Simulation summary

According to DFT-PBE, PtNi3Si4 (R3) has a unit cell volume (hexagonal axes) of 299.4 Å³ and a number of atoms in the cell of 24.
At the DFT-r2SCAN level, Fe3CoB2 (Fmm2) shows a unit cell volume (24 atoms) of 216.0 Å³.
At the rVV10 level, XeCl2 (I4/mmm) shows a conventional cell volume of 237.3 Å³ and a number of atoms in the cell of 6.
At the DFT-PBE level, SnMgAs2 (R3m) shows a volume of the unit cell (hexagonal axes, 12 atoms) of 342.9 Å³ and a volume per atom of 28.57 Å³.
At the SevenNet-l3i5 (machine-learned potential) level, V2O (P-3m1) (remark: doubtful: it relaxed to a cell whose proportions differ from the given one's by over 8%) shows a cell volume V of 38.51 Å³ and a number of atoms in the cell of 3.
According to DFT-PBE, BN (F-43m) has a unit cell volume of 47.60 Å³, a number of formula units Z of 4 and a volume per atom of 5.951 Å³.
At the rigid-ion Morse (force field) level, ZnSiO3 (Pnma) shows a unit cell volume of 171.3 Å³, a number of formula units Z of 4 and a volume per atom of 8.564 Å³.
According to DFT-r2SCAN, Hf4C3O (Cmmm) has a cell volume of 196.3 Å³ and a number of formula units Z of 2.
According to r2SCAN+rVV10, TiWTe4 (P21/m) has a cell volume (12 atoms) of 327.5 Å³.
According to r2SCAN+D3(BJ), Al3As2Sb (Imm2) has a unit cell volume of 295.0 Å³ and a number of formula units Z of 2.
According to vdW-DF-C09, ZnCl2 (R-3m) has a unit cell volume (hexagonal axes) of 184.4 Å³ and a number of atoms in the cell of 9.
At the DFT-HSE06 level, HgAg2Yb3Ge3 (Amm2) shows a unit cell volume of 397.6 Å³ and a number of formula units Z of 2.
According to PET-OMAD-S (machine-learned potential), BSi2P (I-42d) has a cell volume of 240.7 Å³ and a number of atoms in the cell of 16.
At the DFT-r2SCAN level, Ga2MgGeO6 (C2/c) shows a volume of the unit cell of 470.8 Å³, a number of atoms in the cell of 40 and a volume per atom of 11.77 Å³.
At the DFT-r2SCAN level, Hg4K3 (Immm) shows a unit-cell volume of 511.6 Å³ and a number of atoms in the cell of 14.
At the MACE-MPA-0+D3(BJ) (machine-learned potential) level, YSc2Al2N5 (R3m) shows a unit-cell volume (hexagonal axes, Z = 3) of 319.2 Å³.
At the DFT-HSE06 level, BiCdRbBr5Cl (P1) shows a unit cell volume (9 atoms) of 348.4 Å³.
According to HSEsol, K3SbS4 (I-43m) has a unit cell volume of 453.6 Å³ and a number of atoms in the cell of 16.
At the PET-OMAD-S (machine-learned potential) level, rhombohedral NbKO3 shows a unit cell volume (hexagonal axes) of 193.1 Å³ and a number of atoms in the cell of 15.
According to DFT-r2SCAN, BePt8Ir8Si7 (F-43m) has a unit cell volume (Z = 4) of 1417 Å³.
According to vdW-DF3-opt2, InB2N2P (P3m1) has a unit cell volume of 146.5 Å³ and a number of atoms in the cell of 12.
At the DFT (LDA) level, ZnCu2Ni (P4/mmm) shows a conventional cell volume of 43.98 Å³, a number of formula units Z of 1 and a volume per atom of 10.99 Å³.
At the DFT-PBEsol level, Al2GaAs2Sb (P3m1) shows a unit cell volume of 148.9 Å³, a number of formula units Z of 1 and a volume per atom of 24.81 Å³.
According to DFT-PBE, TaBiBa2O6 (P4/mmm) has a cell volume of 163.1 Å³ and a number of formula units Z of 1.